Simulation summary

We ran r²SCAN on α-ThNi2P2 and found that its cell volume per atom is 15.8 Å^3/atom.

When β-O (space group No. 166) is calculated with rVV10, the cell volume per atom is 17.7 Å^3/atom.